Calculated properties

Calculations on ScNbCoSi2 (#12) with N12 yield a cell volume V (Z = 4) of 290.7 Å³ and a volume per atom of 14.54 Å³.
Calculations on CaB6 (calcium hexaboride) (#221) with DFT-PBEsol yield a cell volume V of 70.31 Å³ and a number of formula units Z of 1.